alpha-cristobalite SiO2 (P41212) | DFT (r2SCAN) | volume of the unit cell (Z = 4) 172.6 Å³
Zn6S5Te (#8) | DFT-PBEsol | cell volume V (Z = 2) 493.1 Å³ | volume per atom 20.54 Å³